BeZrN2 (I-42d, tetragonal), temperature: 300 by Boltzmann equation in PET-MAD, on a structure that the potential relaxed and DFT didn't => coherence (tunnelling) conductivity normalised to total κL at 300 K (BTE, MLIP force constants) 5.40 %, fractional four-phonon scattering rate Γ4/Γ_tot of heat-carrying phonons at 300 K from the Boltzmann transport equation (BTE) using an ML interatomic potential 2.7 %, phonon MFP at 50% of cumulative κL at 300 K from the Boltzmann transport equation with an MLIP 13.5 nm, lattice thermal conductivity κa at 300 K (Boltzmann transport, ML potential) 6.15 W/(m K), lattice thermal conductivity along the b axis at 300 K from the Boltzmann transport equation with a machine-learning potential 6.15 W/(m K), c-axis phonon thermal conductivity κph at T = 300 K (Boltzmann transport equation, MLFF) 5.54 W/(m K)